Simulation summary

r2SCAN with HSE06 band edges run on Yb₃Ge₅/Ge(001) interface finished: p-SBH = 0.397 eV
r2SCAN with HSE06 band edges run on largely disordered NbY gate on a-HfO₂, with 2 O/nm² at the interface (remark: a learned potential made the glass; doubtful) finished: p-SBH = 4.63 eV
r2SCAN with HSE06 band edges run on LuPt on amorphous ZrO2 (remark: a learned potential made the glass; doubtful) finished: p-SBH = 4.287 eV
r2SCAN with HSE06 band edges run on Ir₃W gate on a-Al₂O₃ (remark: a learned potential made the glass; doubtful) finished: p-SBH = 3.679 eV
r2SCAN+rVV10 with HSE06 band edges run on hexagonal Sc₅Ge₃(0001) contact on rhombohedral Bi₂Se₃(0001) (remark: this method failed a lab check: a barrier's change between two metals on one substrate) finished: p-SBH = 0.77 eV
r2SCAN with HSE06 band edges run on Be₃Mo gate on a-ZrO₂ (remark: a learned potential made the glass; doubtful) finished: p-SBH = 4.08 eV
r2SCAN with HSE06 band edges run on largely disordered Zn₃Nb gate on a-ZrO₂ (remark: a learned potential made the glass; doubtful) finished: p-SBH = 3.956 eV
r2SCAN+rVV10 with HSE06 band edges run on α-Ga(001) contact on monoclinic Bi₂Se₃O₁₀(110) (remark: this method failed a lab check: a barrier's change between two metals on one substrate) finished: p-SBH = 3.57 eV
r2SCAN with HSE06 band edges run on crystalline Hf₃TaC₄ gate on a-HfSiO₄, with 7 O/nm² at the interface (remark: a learned potential made the glass; doubtful) finished: p-SBH = 4.677 eV
r2SCAN with HSE06 band edges run on Rh₃W gate on a-HfO₂ (remark: a learned potential made the glass; doubtful) finished: p-SBH = 3.428 eV
r2SCAN with hybrid band edges run on GaN–a-Zn₀.₆Si₀.₄O₁.₄ interface (remark: a learned potential made the glass) finished: valence band offset (hole barrier) = 1.221 eV
r2SCAN with HSE06 band edges run on crystalline Sc3Zr on amorphous ZrO2 with 4.5 O/nm² between them (remark: a learned potential made the glass; doubtful) finished: p-SBH = 4.401 eV
r2SCAN with hybrid band edges run on GaN–a-Si₀.₅Y₀.₅O₁.₂₇N₀.₃₂ interface (remark: a learned potential made the glass) finished: valence band offset (hole barrier) = 0.386 eV
r2SCAN with HSE06 band edges run on crystalline Zr₃HfC₄ gate on a-ZrO₂, with 4.5 O/nm² at the interface (remark: a learned potential made the glass; doubtful) finished: p-SBH = 4.432 eV
r2SCAN with hybrid band edges run on 4H-SiC–a-Al₀.₈Hf₀.₂O₁.₆ interface (remark: a learned potential made the glass) finished: valence band offset (hole barrier) = 2.72 eV
r2SCAN with hybrid band edges run on GaN–a-Al₀.₆Si₀.₄O₁.₇ interface (remark: a learned potential made the glass) finished: valence band offset (hole barrier) = 1.61 eV